DFT results

GGA-PBEsol predicts that tetragonal Cd₄MgO₅ (space group I-4, No. 82) has a cell volume V of 305.9 Å³, a number of atoms in the cell of 20 and a volume per atom of 15.29 Å³.